Computed values

formula & symmetry & case & method & theoretical band gap [eV] & measured \\
\hline
rhombohedral Ba$_3$W$_2$O$_9$ & R-3m & - & HSE06 & 4.15 & - \\
V3SnGe5 & C2 & - & HISS+SOC & 0.00 & - \\
orthorhombic RhSnSbO$_6$ & Cmmm & - & DD-r2SCANH with spin-orbit coupling & 2.66 & - \\
trigonal Ba$_3$OTe$_2$ & P-3m1 & - & SCAN & 1.54 & - \\
tetragonal Bi$_2$O$_3$ & P-42$_1$c & - & PBEsol & 1.43 & band gap 2.58 eV (β, indirect) \\
β-BiF$_3$ & - & - & r2SCAN & 5.32 & - \\
beta-Sn & - & uniaxial strain ∥ [110]: -3% & HISS+SOC & 0.00 & unstrained Sn (I41/amd): band gap 0 eV (a metal, no gap) \\
Sr2AuAs & R3m & - & HSE06 & 0.76 & - \\